DFT results

1. ScNbN$_{2}$ (#194): r²SCAN, harmonic ratio of upper to lower edge energy of the lowest-energy phonon gap with the r2SCAN meta-GGA (taken as 1 if gapless) 1.21, ZPVE (r²SCAN) 77.0 meV per atom, vibrational entropy S$_{vib}$ at 298 K (r2SCAN) 56.0 J/(mol K)
2. Sr$_{3}$Ge$_{2}$Sb$_{4}$ (#14): r²SCAN, harmonic ratio of upper to lower edge energy of the lowest-energy phonon gap with the r2SCAN meta-GGA (taken as 1 if gapless) 1.26, ZPVE (r²SCAN) 21.4 meV per atom, vibrational entropy S$_{vib}$ at 298 K (r2SCAN) 387.0 J/(mol K)
3. Th$_{3}$SeS$_{2}$ (#164): r²SCAN, harmonic ratio of upper to lower edge energy of the lowest-energy phonon gap with the r2SCAN meta-GGA (taken as 1 if gapless) 1.74, ZPVE (r²SCAN) 30.6 meV per atom, vibrational entropy S$_{vib}$ at 298 K (r2SCAN) 219.6 J/(mol K)
4. B20 MnSi (P213): r²SCAN, harmonic ratio of upper to lower edge energy of the lowest-energy phonon gap with the r2SCAN meta-GGA (taken as 1 if gapless) 1.16, ZPVE (r²SCAN) 50.6 meV per atom, vibrational entropy S$_{vib}$ at 298 K (r2SCAN) 43.2 J/(mol K); vs measured: standard entropy 46.5 J/(mol K) (298 K)
5. Cu$_{8}$Si (#225): r²SCAN, harmonic ratio of upper to lower edge energy of the lowest-energy phonon gap with the r2SCAN meta-GGA (taken as 1 if gapless) 1, ZPVE (r²SCAN) 32.7 meV per atom, vibrational entropy S$_{vib}$ at 298 K (r2SCAN) 283.5 J/(mol K)
6. CuAuAl$_{2}$Te$_{4}$ (#121), element: Cu: r²SCAN+rVV10, harmonic ratio of upper to lower edge energy of the lowest-energy phonon gap with the r2SCAN meta-GGA (taken as 1 if gapless) 1.09, ZPVE (r²SCAN) 27.8 meV per atom, vibrational entropy S$_{vib}$ at 298 K (r2SCAN) 321.6 J/(mol K), average vibrational frequency of Cu (r2SCAN) 130 1/cm, r²SCAN average force constant of copper 74 N/m, r2SCAN rms vibrational amplitude of Cu per Cartesian direction at 0 K 0.0524 Å
7. Sc$_{3}$CBi (#221): r²SCAN, harmonic ratio of upper to lower edge energy of the lowest-energy phonon gap with the r2SCAN meta-GGA (taken as 1 if gapless) 1.42, ZPVE (r²SCAN) 42.3 meV per atom, vibrational entropy S$_{vib}$ at 298 K (r2SCAN) 146.0 J/(mol K)
8. Ta$_{3}$AlC$_{2}$ MAX phase: r²SCAN, harmonic ratio of upper to lower edge energy of the lowest-energy phonon gap with the r2SCAN meta-GGA (taken as 1 if gapless) 1.21, ZPVE (r²SCAN) 63.0 meV per atom, vibrational entropy S$_{vib}$ at 298 K (r2SCAN) 132.0 J/(mol K)
9. Si7N8 (Imm2): r²SCAN, harmonic ratio of upper to lower edge energy of the lowest-energy phonon gap with the r2SCAN meta-GGA (taken as 1 if gapless) 1.02, ZPVE (r²SCAN) 107.4 meV per atom, vibrational entropy S$_{vib}$ at 298 K (r2SCAN) 159 J/(mol K)
10. MgTi4N5 (C2/m): r²SCAN, harmonic ratio of upper to lower edge energy of the lowest-energy phonon gap with the r2SCAN meta-GGA (taken as 1 if gapless) 1.08, ZPVE (r²SCAN) 75.2 meV per atom, vibrational entropy S$_{vib}$ at 298 K (r2SCAN) 143 J/(mol K)
11. B$_{4}$CN$_{4}$ (#167): r²SCAN+rVV10, harmonic ratio of upper to lower edge energy of the lowest-energy phonon gap with the r2SCAN meta-GGA (taken as 1 if gapless) 1.01, ZPVE (r²SCAN) 157.8 meV per atom, vibrational entropy S$_{vib}$ at 298 K (r2SCAN) 63.9 J/(mol K)
12. Fe3Ni13 (P4/mmm): r²SCAN, harmonic ratio of upper to lower edge energy of the lowest-energy phonon gap with the r2SCAN meta-GGA (taken as 1 if gapless) 1, ZPVE (r²SCAN) 39.2 meV per atom, vibrational entropy S$_{vib}$ at 298 K (r2SCAN) 424 J/(mol K)
13. SrCu$_{2}$SiTe$_{4}$ (#121), element: Cu: r²SCAN+rVV10, harmonic ratio of upper to lower edge energy of the lowest-energy phonon gap with the r2SCAN meta-GGA (taken as 1 if gapless) 1.08, ZPVE (r²SCAN) 23.2 meV per atom, vibrational entropy S$_{vib}$ at 298 K (r2SCAN) 357.6 J/(mol K), average vibrational frequency of Cu (r2SCAN) 86 1/cm, r²SCAN average force constant of copper 33 N/m, r2SCAN rms vibrational amplitude of Cu per Cartesian direction at 0 K 0.0628 Å
14. ScNiGe (#62): r²SCAN, harmonic ratio of upper to lower edge energy of the lowest-energy phonon gap with the r2SCAN meta-GGA (taken as 1 if gapless) 1, ZPVE (r²SCAN) 34.3 meV per atom, vibrational entropy S$_{vib}$ at 298 K (r2SCAN) 90.9 J/(mol K)
15. CaZn$_{5}$ (#191): r²SCAN, harmonic ratio of upper to lower edge energy of the lowest-energy phonon gap with the r2SCAN meta-GGA (taken as 1 if gapless) 1, ZPVE (r²SCAN) 25.7 meV per atom, vibrational entropy S$_{vib}$ at 298 K (r2SCAN) 225.0 J/(mol K)
16. Zr3InN (Cmcm): r²SCAN, harmonic ratio of upper to lower edge energy of the lowest-energy phonon gap with the r2SCAN meta-GGA (taken as 1 if gapless) 1.67, ZPVE (r²SCAN) 41.0 meV per atom, vibrational entropy S$_{vib}$ at 298 K (r2SCAN) 144.5 J/(mol K)
17. ordered AgIn$_{0.5}$Al$_{0.5}$Te$_{2}$ (#82): r²SCAN+rVV10, harmonic ratio of upper to lower edge energy of the lowest-energy phonon gap with the r2SCAN meta-GGA (taken as 1 if gapless) 1.15, ZPVE (r²SCAN) 22.9 meV per atom, vibrational entropy S$_{vib}$ at 298 K (r2SCAN) 178.4 J/(mol K)
18. wurtzite BeO (P63mc): r²SCAN, harmonic ratio of upper to lower edge energy of the lowest-energy phonon gap with the r2SCAN meta-GGA (taken as 1 if gapless) 1.07, ZPVE (r²SCAN) 117.2 meV per atom, vibrational entropy S$_{vib}$ at 298 K (r2SCAN) 13.4 J/(mol K); vs measured: standard entropy 13.77 J/(mol K) (alpha, 298.15 K)
19. tetragonal ZrOS (#129): r²SCAN, harmonic ratio of upper to lower edge energy of the lowest-energy phonon gap with the r2SCAN meta-GGA (taken as 1 if gapless) 1, ZPVE (r²SCAN) 58.5 meV per atom, vibrational entropy S$_{vib}$ at 298 K (r2SCAN) 59.4 J/(mol K)
20. Sc$_{3}$TiAs$_{4}$ (#166): r²SCAN, harmonic ratio of upper to lower edge energy of the lowest-energy phonon gap with the r2SCAN meta-GGA (taken as 1 if gapless) 1, ZPVE (r²SCAN) 35.1 meV per atom, vibrational entropy S$_{vib}$ at 298 K (r2SCAN) 236.0 J/(mol K)
21. V$_{2}$Mo$_{4}$N$_{7}$ (#186): r²SCAN, harmonic ratio of upper to lower edge energy of the lowest-energy phonon gap with the r2SCAN meta-GGA (taken as 1 if gapless) 1.08, ZPVE (r²SCAN) 82.0 meV per atom, vibrational entropy S$_{vib}$ at 298 K (r2SCAN) 177 J/(mol K)
22. La$_{2}$Th$_{2}$TiN$_{5}$ (#71): r²SCAN, harmonic ratio of upper to lower edge energy of the lowest-energy phonon gap with the r2SCAN meta-GGA (taken as 1 if gapless) 1.19, ZPVE (r²SCAN) 47.2 meV per atom, vibrational entropy S$_{vib}$ at 298 K (r2SCAN) 266 J/(mol K)
23. ThPt (Cmcm): r²SCAN, harmonic ratio of upper to lower edge energy of the lowest-energy phonon gap with the r2SCAN meta-GGA (taken as 1 if gapless) 1, ZPVE (r²SCAN) 15.9 meV per atom, vibrational entropy S$_{vib}$ at 298 K (r2SCAN) 97.0 J/(mol K)
24. Sr$_{6}$ScAl(BO$_{3}$)$_{6}$ (#148), element: Sr: r²SCAN, harmonic ratio of upper to lower edge energy of the lowest-energy phonon gap with the r2SCAN meta-GGA (taken as 1 if gapless) 1.18, ZPVE (r²SCAN) 90.9 meV per atom, vibrational entropy S$_{vib}$ at 298 K (r2SCAN) 550 J/(mol K), average vibrational frequency of Sr (r2SCAN) 141 1/cm, r²SCAN average force constant of strontium 123 N/m, r2SCAN rms vibrational amplitude of Sr per Cartesian direction at 0 K 0.0395 Å
25. ScTe$_{3}$ (#63): r²SCAN+rVV10, harmonic ratio of upper to lower edge energy of the lowest-energy phonon gap with the r2SCAN meta-GGA (taken as 1 if gapless) 1, ZPVE (r²SCAN) 20.2 meV per atom, vibrational entropy S$_{vib}$ at 298 K (r2SCAN) 174.4 J/(mol K)
26. Ag$_{2}$BeSiS$_{4}$ (#82): r²SCAN+rVV10, harmonic ratio of upper to lower edge energy of the lowest-energy phonon gap with the r2SCAN meta-GGA (taken as 1 if gapless) 1.08, ZPVE (r²SCAN) 48.7 meV per atom, vibrational entropy S$_{vib}$ at 298 K (r2SCAN) 230.4 J/(mol K)
27. WRu$_{2}$Be (#225), element: Be: r²SCAN, harmonic ratio of upper to lower edge energy of the lowest-energy phonon gap with the r2SCAN meta-GGA (taken as 1 if gapless) 1.32, ZPVE (r²SCAN) 43.0 meV per atom, vibrational entropy S$_{vib}$ at 298 K (r2SCAN) 103.6 J/(mol K), average vibrational frequency of Be (r2SCAN) 361 1/cm, r²SCAN average force constant of beryllium 70 N/m, r2SCAN rms vibrational amplitude of Be per Cartesian direction at 0 K 0.0729 Å
28. CaAl$_{2}$SiN$_{4}$ (#121): r²SCAN, harmonic ratio of upper to lower edge energy of the lowest-energy phonon gap with the r2SCAN meta-GGA (taken as 1 if gapless) 1.1, ZPVE (r²SCAN) 91.6 meV per atom, vibrational entropy S$_{vib}$ at 298 K (r2SCAN) 96.8 J/(mol K)
29. Tb$_{11}$CdAuGe$_{8}$Si$_{3}$O$_{42}$ (#164), element: Ge: r²SCAN, harmonic ratio of upper to lower edge energy of the lowest-energy phonon gap with the r2SCAN meta-GGA (taken as 1 if gapless) 1, ZPVE (r²SCAN) 72.1 meV per atom, vibrational entropy S$_{vib}$ at 298 K (r2SCAN) 1175 J/(mol K), average vibrational frequency of Ge (r2SCAN) 274 1/cm, r²SCAN average force constant of germanium 381 N/m, r2SCAN rms vibrational amplitude of Ge per Cartesian direction at 0 K 0.0319 Å
30. Ti$_{3}$Al$_{2}$O (#213): r²SCAN, harmonic ratio of upper to lower edge energy of the lowest-energy phonon gap with the r2SCAN meta-GGA (taken as 1 if gapless) 1.02, ZPVE (r²SCAN) 55.0 meV per atom, vibrational entropy S$_{vib}$ at 298 K (r2SCAN) 117.6 J/(mol K)
31. InGa2Te3 (C2/m): r²SCAN+rVV10, harmonic ratio of upper to lower edge energy of the lowest-energy phonon gap with the r2SCAN meta-GGA (taken as 1 if gapless) 1.08, ZPVE (r²SCAN) 23.0 meV per atom, vibrational entropy S$_{vib}$ at 298 K (r2SCAN) 255.6 J/(mol K)
32. Li2SrB14 (P4/mbm): r²SCAN, harmonic ratio of upper to lower edge energy of the lowest-energy phonon gap with the r2SCAN meta-GGA (taken as 1 if gapless) 1.07, ZPVE (r²SCAN) 111.5 meV per atom, vibrational entropy S$_{vib}$ at 298 K (r2SCAN) 182 J/(mol K)